First-principles data

MACE-MPA-0 (machine-learned potential) predicts that hexagonal Pm2O3 has a unit cell volume of 76.20 Å³ and a number of atoms in the cell of 5.
r2SCAN+rVV10 predicts that Sc4Ag4Al3Ga (space group Imm2) has a cell volume of 443.5 Å³ and a number of atoms in the cell of 24.
r2SCAN meta-GGA predicts that Tl2SnF6 (space group Fm-3m) has a cell volume V (36 atoms) of 654.1 Å³ and a volume per atom of 18.17 Å³.
r2SCAN meta-GGA predicts that Rb2LiPO4 (space group Cmc21) has a unit-cell volume (32 atoms) of 498.6 Å³.
DFT (PBEsol) predicts that Pb3S2Se (space group P-3m1) has a unit cell volume of 159.4 Å³ and a number of atoms in the cell of 6.
DFT (PBE) gives ScNi2 (space group Fd-3m) a volume of the unit cell of 330.1 Å³, a number of formula units Z of 8 and a volume per atom of 13.75 Å³.
SevenNet-l3i5 (machine-learned potential) gives NaSmTe2 (space group R-3m) a volume of the conventional unit cell (hexagonal axes, Z = 3) of 397.6 Å³.
MEAM (force field) gives A15 Fe a volume of the unit cell of 95.67 Å³ and a number of atoms in the cell of 8.
DFT (PBEsol) predicts that HfGeO4 (space group Cmmm) has a unit cell volume (Z = 2) of 131.1 Å³.
r2SCAN meta-GGA gives MgHfO3 (space group R-3) a cell volume (hexagonal axes, Z = 6) of 340.5 Å³.
r2SCAN meta-GGA gives Zr7Al (space group Fm-3m) a unit cell volume of 715.5 Å³ and a number of formula units Z of 4.
PET-OMAD-S (machine-learned potential) gives HfZrInAl (space group P4mm) a unit-cell volume of 79.25 Å³ and a number of formula units Z of 1.
r2SCAN+rVV10 predicts that TlYSe2 (space group P63/mmc) has a unit cell volume (Z = 2) of 228.3 Å³.
DFT (PBE) predicts that RbLi2Au3 (space group P-3m1) has a cell volume of 142.6 Å³ and a number of formula units Z of 1.
r2SCAN meta-GGA predicts that Rb2AsF6 (space group Fm-3m) has a unit cell volume of 636.1 Å³, a number of atoms in the cell of 36 and a volume per atom of 17.67 Å³.
r2SCAN+rVV10 predicts that CsCeTeS (space group P-6m2) has a unit cell volume of 289.8 Å³ and a number of atoms in the cell of 8.
LAK predicts that Hf2Cu2Si2AsP (space group P4mm) has a cell volume V of 126.0 Å³, a number of formula units Z of 1 and a volume per atom of 15.75 Å³.
r2SCAN meta-GGA gives Ga4GeSiS2 (space group I-4) a cell volume V of 348.5 Å³ and a number of formula units Z of 2.
GFN1-xTB (tight binding) gives Ga6P5As (space group C222) a cell volume V of 545.5 Å³ and a number of formula units Z of 2.
r2SCAN+rVV10 predicts that TiMo2 (space group P-3m1) has a volume of the conventional unit cell (3 atoms) of 46.80 Å³.
DFT-LDA gives Rb4HFBr2 (space group P2/m) a unit cell volume (Z = 1) of 231.3 Å³.
DFT (PBEsol) gives Ta2NbAsC2 (space group Pm) a cell volume V (6 atoms) of 84.87 Å³.
r2SCAN meta-GGA gives Na2RuO3 (space group C2/m) a unit cell volume of 266.4 Å³ and a number of formula units Z of 4.
r2SCAN+rVV10 predicts that TbAs3S6 (space group P21/m) has a unit-cell volume of 447.8 Å³ and a number of formula units Z of 2.
r2SCAN meta-GGA gives HfZr2 (space group Cmcm) a volume of the conventional unit cell of 277.3 Å³ and a number of atoms in the cell of 12.
r2SCAN meta-GGA gives LaRhSi3 (space group Fmm2) a unit-cell volume (20 atoms) of 360.1 Å³.
PBE0 predicts that MgAgAs-type ErPdSb has a unit cell volume of 276.2 Å³ and a number of atoms in the cell of 12.
WC predicts that Mg4GeSe5 (space group I4/m) has a unit-cell volume (Z = 2) of 426.0 Å³.
r2SCAN+rVV10 predicts that Rb2AgFeCl6 (space group C2/m) has a unit cell volume of 508.8 Å³ and a number of formula units Z of 2.
MACE-MPA-0+D3(BJ) (machine-learned potential) gives alpha-CF4 a unit cell volume of 304.7 Å³ and a number of formula units Z of 4.
r2SCAN meta-GGA predicts that La2YMoO6 (space group P1) (remark: not the ground state) has a cell volume of 311.4 Å³ and a number of atoms in the cell of 20.
r2SCAN meta-GGA predicts that TaNbCu2Si4 (space group P4mm) has a conventional cell volume of 111.3 Å³ and a number of formula units Z of 1.